{"compound": "P42/n Zr3Ge(100) on P213 PtAl(100)", "method": "r²SCAN+rVV10", "separation work [J/m^2]": 3.10, "minimum distance across the interface d_min [angstrom]": 2.50, "contact potential difference [eV]": -0.96}